Simulation summary

According to r2SCAN+rVV10, Li<sub>7</sub>CuTe<sub>2</sub>O<sub>10</sub> (space group No. 2) (partner: Ag(001)) has a work of adhesion to Ag(001) (r2SCAN+rVV10) of 1.04 J m-2, a ratio of work of adhesion to work of cohesion for the interface with Ag(001) (DFT, r2SCAN+rVV10) of 0.41 and an interface energy with Ag(001) (r2SCAN+rVV10) of 1.03 J m-2.
According to HSE06, Cs<sub>6</sub>Au<sub>2</sub>I<sub>3</sub>Br (space group No. 5) has a maximum zone-centre vibrational frequency of the computational cell of 69.48 cm-1 and an energy of mixing ΔE<sub>mix</sub> (reference states: Cs<sub>3</sub>AuI<sub>2</sub> and Cs<sub>3</sub>AuBr<sub>2</sub>, both in space group Immm) of 2.106 meV per atom.
According to r2SCAN+rVV10, CsGdSeS (space group No. 186) has an ab-plane effective electron mass of 0.55 m_e and a m<sub>e</sub>*[001] of 0.61 m_e.
According to r2SCAN, La<sub>2</sub>MgCu<sub>2</sub> (space group No. 127) has a shear modulus of 16.0 GPa, an elastic modulus of 43.6 GPa, a Poisson's ratio of 0.36, a calculated density of 5.78 g/cm3, an inverse volume compressibility of 51.8 GPa and a universal anisotropy factor A<sub>U</sub> of 0.72.
At the HSE06 level, the Ba<sub>Hf</sub>-Vac<sub>O</sub> complex in monoclinic hafnium oxide (space group No. 14) (remark: the host may rearrange around Ba_Hf(0)) shows a pairing energy (> 0 is attractive) for neutral pair from neutral constituents of 7.45 eV.
According to r2SCAN, YPt2Si (space group Cmcm) (remark: metallic, and in good metals electrons carry most of the heat) has a Pugh ratio (K/G) of 2.33, a longitudinal acoustic velocity of 4.64 km s⁻¹, a sound velocity v<sub>T</sub> (shear mode) of 2.42 km s⁻¹, a mean acoustic wave velocity of 2.71 km s⁻¹, a Debye temperature T<sub>D</sub> of 312 K and a minimum lattice thermal conductivity of 0.79 W/mK.
According to r2SCAN+rVV10, amorphous Sb<sub>22</sub>As<sub>20</sub>S<sub>32</sub>Se<sub>26</sub> (remark: a learned potential made the glass; its conductivities tend to be high) has a glass-limit thermal conductivity at 300 K from Cahill's formula of 0.29 W/mK, a Cahill–Pohl κ<sub>min</sub>(T → ∞) of 0.30 W/mK, a longitudinal speed of sound of 2.40 km s⁻¹ and a transverse elastic wave velocity of 1.28 km s⁻¹.
According to MACE-MPA-0 (machine-learned potential), Ba2NbSnO6 (space group Fm-3m) has an average volume per atom of 14.9 Å3/atom.
At the r2SCAN level, InSbSe (space group C2/m) shows a calculated direct gap E<sub>g</sub>^dir of 0.42 eV.
At the dielectric-dependent PBE0 level, a-Sr<sub>0.5</sub>Ta<sub>0.5</sub>O<sub>1.07</sub>N<sub>0.46</sub> on a 4H-SiC substrate (remark: a learned potential made the glass) shows a calculated electronic band gap of the insulating layer of 4.682 eV.
According to LDA, the (11-20) surface of Zr2AlC (space group R-3m) (4.9 Å film) (remark: doubtful: it includes the strain energy of another functional's geometry) has a surface energy of 2.38 J m-2.
At the r2SCAN level, the Co<sub>Mn</sub> defect in Mn<sub>2</sub>IrN (space group No. 187) (sublattice concentration 1/18) shows a lattice parameter a of 2.651 angstrom, a unit-cell edge length c of 6.604 angstrom, a ⟨d<sub>NN</sub>⟩ (dopant site, 3-fold coordination) of 1.968 angstrom and a relative change in volume per atom of 0.037 %.
At the WC level, D022-TiGa<sub>3</sub> shows a N(E) within ~0.2 eV of E<sub>F</sub> of 0.360 states/eV per atom and a mean Fermi speed of 5.531 10⁵ m/s.
At the r2SCAN level, La<sub>2</sub>Au<sub>4</sub>Zn<sub>3</sub>Al (space group No. 115) shows an electronic density of states N(E<sub>F</sub>) with SO coupling of 0.64 per eV per atom.
According to CHGNet 0.3.0 (machine-learned potential), Ti<sub>5</sub>Ru (space group No. 65) (uniaxially strained by +3% along [100]) has a wavenumber of the lowest-lying optical phonon at the Brillouin zone centre (negative if imaginary) of -67.03 cm-1.
According to r2SCAN, Li<sub>5</sub>Au<sub>5</sub>Ge<sub>2</sub> (space group No. 166) has a first-neighbor distance r(Au–Ge) of 2.53 angstrom and a first-neighbor distance r(Li–Au) of 2.65 angstrom.